Simulation summary

compound & symmetry & method & remark & result \\
\hline
CoRu3NbTi3 & P4mm & HSE06 & - & cell volume (Z = 1) 115.4 Å³ \\
IrNi5 & C2/m & r2SCAN & doubtful & cell volume (12 atoms) 135.7 Å³ \\
Ta2Se5 & Pm & r2SCAN+rVV10 & - & cell volume (28 atoms) 672.3 Å³; volume per atom 24.01 Å³ \\
ZrPd2Au & I4/mmm & HISS & - & cell volume (8 atoms) 132.7 Å³ \\
AuIrVTa5 & Pmm2 & r2SCAN & - & cell volume (Z = 1) 134.5 Å³; volume per atom 16.81 Å³ \\
Er3Sb2Te & P-3m1 & PET-OMat-S (machine-learned potential) & - & cell volume 174.1 Å³; number of atoms in the cell 6 \\
LiYbRhSb & F-43m & HSE06 & - & cell volume 283.0 Å³; number of atoms in the cell 16 \\
HgCdAsCl & R3m & PET-MAD-S 1.6 (machine-learned potential) & - & cell volume (hexagonal axes, Z = 3) 360.8 Å³; volume per atom 30.07 Å³ \\
ordered CuAlTe0.5Se0.5S & P1 & PET-MAD-S 1.6 (machine-learned potential) & - & cell volume (8 atoms) 169.2 Å³ \\
Mg4STe3 & R3m & MACE-MPA-0 (machine-learned potential) & - & cell volume (hexagonal axes) 754.5 Å³; number of formula units Z 3; volume per atom 31.44 Å³ \\
AgCeGe & P63mc & PET-OMat-S (machine-learned potential) & - & cell volume 138.3 Å³; number of atoms in the cell 6 \\
In2K2As2O & C2/m & r2SCAN & - & cell volume 362.9 Å³; number of formula units Z 2 \\
ThCrF6 & P2/c & r2SCAN+rVV10 & - & cell volume (Z = 2) 234.1 Å³; volume per atom 14.63 Å³ \\
CdCaAsI & Pmm2 & MACE-MPA-0 (machine-learned potential) & - & cell volume 153.8 Å³; number of formula units Z 1 \\
PbSiO3 & Pm-3m & HSE06 & - & cell volume (Z = 1) 50.68 Å³ \\
ordered WS1.5Se0.5 & P3m1 & PBE+D3(BJ) & - & cell volume 107.8 Å³; number of atoms in the cell 6 \\
Y2CI2 & R-3m & r2SCAN+D3(BJ) & - & cell volume (hexagonal axes) 404.4 Å³; number of formula units Z 3; volume per atom 26.96 Å³ \\
Bi2O3 & Fdd2 & LDA & - & cell volume (40 atoms) 924.9 Å³ \\
YLaO3 & P3m1 & PET-OMAD-S (machine-learned potential) & - & cell volume (Z = 1) 74.44 Å³; volume per atom 14.89 Å³ \\
AlTiC2 & P4/mmm & PBEsol & - & cell volume 39.30 Å³; number of atoms in the cell 4 \\
SiGe & I213 & HSE06 & - & cell volume (16 atoms) 311.5 Å³ \\
TiReSe4 & Cmmm & r2SCAN & - & cell volume (12 atoms) 259.7 Å³ \\
Ni4Co2PtIrSi8 & Cm & GFN1-xTB (tight binding) & doubtful: it relaxed to a cell whose proportions differ from the given one's by over 8% & cell volume (32 atoms) 444.0 Å³; volume per atom 13.88 Å³ \\
PbKBr3 & R-3 & r2SCAN+rVV10 & - & cell volume (hexagonal axes, 30 atoms) 1137 Å³ \\